HfMnAu4 [P4/mmm] / DFT-HSE06 / K_0 142 GPa